{"compound": "Zn8TeSe7", "space_group": "No. 216", "method": "HSE06, with r2SCAN's spin-orbit correction", "calculated energy gap of the photodiode's absorbing layer [eV]": 1.90}
{"compound": "ZnIn2SiN4", "space_group": "No. 121", "method": "HSE06, with r2SCAN's spin-orbit correction", "calculated energy gap of the photodiode's absorbing layer [eV]": 2.11}
{"compound": "CeHf7O16", "space_group": "No. 1", "method": "HSE06, with r2SCAN's spin-orbit correction", "calculated energy gap of the photodiode's absorbing layer [eV]": 3.74}